Simulation summary

CaSnSe2 (P4/mmm) by DFT-HSE06 (remark: doubtful: it includes the strain energy of another functional's geometry) => energy of mixing from SnSe and CaSe in the Fm-3m structure 85.45 meV/atom